DFT results

Compound, Space group, Theory, Result
La₂FeIr₄P₃, No. 115, DFT-r2SCAN, field gradient Vzz (La) -3.34 ×10²¹ V/m²; quadrupole coupling size (La) 16.6 MHz; highest NQR line (La) 3.54 MHz; field gradient Vzz (Fe) 2.66 ×10²¹ V/m²; field gradient's asymmetry (Fe) 0.61
SrY₃Rh₈, No. 160, DFT-r2SCAN, field gradient Vzz (Sr) -0.21 ×10²¹ V/m²; field gradient's asymmetry (Sr) 0.00; quadrupole coupling size (Sr) 1.51 MHz; highest NQR line (Sr) 0.252 MHz
Zn₃Ga₂Sn, No. 12, DFT-r2SCAN, field gradient Vzz (Sn) -3.88 ×10²¹ V/m²; field gradient's asymmetry (Sn) 0.32
AgCO2, P21/c, DFT-r2SCAN, field gradient Vzz (Ag) 9.20 ×10²¹ V/m²; field gradient's asymmetry (Ag) 0.96; field gradient Vzz (C) 3.48 ×10²¹ V/m²; field gradient's asymmetry (C) 0.27
NaZnPO₄, No. 82, DFT-r2SCAN, field gradient Vzz (Na) 1.15 ×10²¹ V/m²; field gradient's asymmetry (Na) 0.00; quadrupole coupling size (Na) 2.89 MHz; highest NQR line (Na) 1.45 MHz; field gradient Vzz (Zn) 2.45 ×10²¹ V/m²; field gradient's asymmetry (Zn) 0.00
SrCaCuGeSi2, Fmmm, DFT-r2SCAN, field gradient Vzz (Sr) -0.54 ×10²¹ V/m²; field gradient's asymmetry (Sr) 0.24; quadrupole coupling size (Sr) 3.98 MHz; highest NQR line (Sr) 0.660 MHz; field gradient Vzz (Ca) 0.29 ×10²¹ V/m²; field gradient's asymmetry (Ca) 0.74
BaSrS2, R-3m, r²SCAN+rVV10, field gradient Vzz (Ba) -2.74 ×10²¹ V/m²; field gradient's asymmetry (Ba) 0.00; quadrupole coupling size (Ba) 15.6 MHz; highest NQR line (Ba) 7.81 MHz; field gradient Vzz (Sr) 1.08 ×10²¹ V/m²; field gradient's asymmetry (Sr) 0.00
BaIn2As2, R-3m, r²SCAN+rVV10, field gradient Vzz (Ba) -1.62 ×10²¹ V/m²; field gradient's asymmetry (Ba) 0.00; quadrupole coupling size (Ba) 9.25 MHz; highest NQR line (Ba) 4.63 MHz; field gradient Vzz (In) -10.1 ×10²¹ V/m²; field gradient's asymmetry (In) 0.00
CaAg₂Sn₃, No. 71, DFT-r2SCAN, field gradient Vzz (Ca) 1.27 ×10²¹ V/m²; field gradient's asymmetry (Ca) 0.32; quadrupole coupling size (Ca) 1.25 MHz; highest NQR line (Ca) 0.265 MHz
BaSr₅, No. 12, DFT-r2SCAN, field gradient Vzz (Ba) -0.65 ×10²¹ V/m²; field gradient's asymmetry (Ba) 0.34; quadrupole coupling size (Ba) 3.73 MHz; highest NQR line (Ba) 1.90 MHz
Cs2CaF4, I4/mmm, DFT-r2SCAN, field gradient Vzz (Cs) -2.41 ×10²¹ V/m²; field gradient's asymmetry (Cs) 0.00; quadrupole coupling size (Cs) 0.200 MHz; highest NQR line (Cs) 0.043 MHz; field gradient Vzz (Ca) -0.56 ×10²¹ V/m²; field gradient's asymmetry (Ca) 0.00
TiPt2Zn3, C2/m, DFT-r2SCAN, field gradient Vzz (Ti) 1.58 ×10²¹ V/m²; field gradient's asymmetry (Ti) 0.11; quadrupole coupling size (Ti) 9.43 MHz; highest NQR line (Ti) 2.02 MHz
Hf3TiP4, P3m1, DFT-r2SCAN, field gradient Vzz (Ti) -2.00 ×10²¹ V/m²; field gradient's asymmetry (Ti) 0.00; quadrupole coupling size (Ti) 12.0 MHz; highest NQR line (Ti) 2.56 MHz
ScRhSi₃, No. 65, DFT-r2SCAN, field gradient Vzz (Sc) 1.80 ×10²¹ V/m²; field gradient's asymmetry (Sc) 0.18; quadrupole coupling size (Sc) 9.56 MHz; highest NQR line (Sc) 2.04 MHz; field gradient Vzz (Rh) -6.05 ×10²¹ V/m²; field gradient's asymmetry (Rh) 0.28
In2Te2S, Imm2, r²SCAN+rVV10, field gradient Vzz (S) -14.5 ×10²¹ V/m²; field gradient's asymmetry (S) 0.49; quadrupole coupling size (S) 24.4 MHz; highest NQR line (S) 12.7 MHz
ScPd₂Sn₂, No. 59, DFT-r2SCAN, field gradient Vzz (Sc) -2.18 ×10²¹ V/m²; field gradient's asymmetry (Sc) 0.41; quadrupole coupling size (Sc) 11.6 MHz; highest NQR line (Sc) 2.44 MHz
ordered LaSb₀.₅As₀.₂₅P₀.₂₅, No. 10, r²SCAN+rVV10, field gradient Vzz (As) -0.58 ×10²¹ V/m²; field gradient's asymmetry (As) 0.36; quadrupole coupling size (As) 4.36 MHz; highest NQR line (As) 2.23 MHz; field gradient Vzz (P) -0.28 ×10²¹ V/m²; field gradient's asymmetry (P) 0.30
La(CN2)F, Cmcm, DFT-r2SCAN, field gradient Vzz (N) 1.00 ×10²¹ V/m²; field gradient's asymmetry (N) 0.82; quadrupole coupling size (N) 0.496 MHz; highest NQR line (N) 0.473 MHz; field gradient Vzz (F) -4.37 ×10²¹ V/m²; field gradient's asymmetry (F) 0.53
Sc3Pd4Ge2Si2, Immm, DFT-r2SCAN, field gradient Vzz (Pd) -3.98 ×10²¹ V/m²; field gradient's asymmetry (Pd) 0.11; quadrupole coupling size (Pd) 63.6 MHz; highest NQR line (Pd) 19.0 MHz; field gradient Vzz (Ge) 10.1 ×10²¹ V/m²; field gradient's asymmetry (Ge) 0.11
Ag3Sc3HfTe8, R-3m, r²SCAN+rVV10, field gradient Vzz (Ag) 0.58 ×10²¹ V/m²; field gradient's asymmetry (Ag) 0.78; field gradient Vzz (Sc) -0.57 ×10²¹ V/m²; field gradient's asymmetry (Sc) 0.13; quadrupole coupling size (Sc) 3.02 MHz; highest NQR line (Sc) 0.646 MHz
Pd₃Au₃Te₈, No. 166, r²SCAN+rVV10, field gradient Vzz (Pd) -2.63 ×10²¹ V/m²; field gradient's asymmetry (Pd) 0.08; quadrupole coupling size (Pd) 42.0 MHz; highest NQR line (Pd) 12.6 MHz
La₃PdAl₃Ge₂, No. 189, DFT-r2SCAN, field gradient Vzz (La) 4.01 ×10²¹ V/m²; field gradient's asymmetry (La) 0.45; quadrupole coupling size (La) 20.0 MHz; highest NQR line (La) 4.19 MHz; field gradient Vzz (Pd) -0.43 ×10²¹ V/m²; field gradient's asymmetry (Pd) 0.00
YPdZnGa2, I-4m2, DFT-r2SCAN, field gradient Vzz (Y) 1.95 ×10²¹ V/m²; field gradient's asymmetry (Y) 0.00; field gradient Vzz (Pd) -1.63 ×10²¹ V/m²; field gradient's asymmetry (Pd) 0.00; quadrupole coupling size (Pd) 26.0 MHz; highest NQR line (Pd) 7.79 MHz
RbCeMgBr6, P-31c, r²SCAN+U, field gradient Vzz (Rb) -1.35 ×10²¹ V/m²; field gradient's asymmetry (Rb) 0.00; quadrupole coupling size (Rb) 4.35 MHz; highest NQR line (Rb) 2.17 MHz; field gradient Vzz (Mg) -0.134 ×10²¹ V/m²; field gradient's asymmetry (Mg) 0.00